Simulation summary

r²SCAN with HSE06 band edges gives a Li<sub>Zn</sub> center in spinel ZnSc<sub>2</sub>S<sub>4</sub> an E(0/−) - E<sub>VBM</sub> of 0.05 eV and an E<sub>CBM</sub> - E(0/−) of 1.52 eV.